Within MACE-MPA-0 (machine-learned potential), BaLa3Mg10Si6 (I4mm) is found to have a volume of the unit cell (40 atoms) of 940.2 Å³ and a volume per atom of 23.50 Å³.
Within r2SCAN, Hf4MnRh3 (No. 123) is found to have a unit cell volume (Z = 1) of 134.2 Å³ and a volume per atom of 16.78 Å³.
rutile-type silica was studied in BKS (force field), where its cell volume (Z = 2) equals 45.75 Å³.
Within r2SCAN, RuSc2Tc3 (No. 194) is found to have a cell volume (Z = 2) of 198.8 Å³.
PbSe5Zn4 (No. 139) was studied in r2SCAN, where its unit cell volume (20 atoms) equals 424.7 Å³ and its volume per atom equals 21.23 Å³.
ScHf2Ti6N11 (P-1) was studied in r2SCAN, where its cell volume (Z = 1) equals 220.6 Å³.
ZrMoN2 (P4/mmm) was studied in PBEsol, where its unit cell volume equals 43.24 Å³ and its number of atoms in the cell equals 4.
Within r2SCAN, Co2LaPSi (No. 107) is found to have a volume of the conventional unit cell (Z = 2) of 157.8 Å³ and a volume per atom of 15.78 Å³.
Within PBEsol, Ni5Si (Cmmm) is found to have a volume of the conventional unit cell of 124.3 Å³ and a number of atoms in the cell of 12.
Within r2SCAN, GaGe2La2 (No. 71) is found to have a volume of the unit cell (10 atoms) of 247.9 Å³.
Se6TiW2 (No. 187) was studied in rVV10, where its cell volume V (9 atoms) equals 201.6 Å³.
Within r2SCAN+rVV10, OsRe2I9 (P21/m) is found to have a unit cell volume (Z = 2) of 869.3 Å³.